Calculated properties

compound	space group	case	theory	result
monoclinic Se4V2Zr	Cm, no. 8	at 300 K	DFT-r2SCAN	phonon thermal conductivity in the a direction inside one 100 nm grain 2.9 W/m-K; κL along b in a single 100 nm grain 4.5 W/m-K; lattice thermal conductivity along the c axis within a single 100 nm grain 2.7 W/m-K
FrH2Cl3	C2/c	-	r²SCAN+rVV10	conduction-band density-of-states effective mass 0.38 m_0; conduction-band effective DOS at 300 K 5.8e+18 cm⁻³; energy difference between the first and second conduction bands 0.85 eV; hole eff. mass 3.6 m_0; hole DOS mass mdh 3.7 m_0; NV (300 K) 1.8e+20 cm⁻³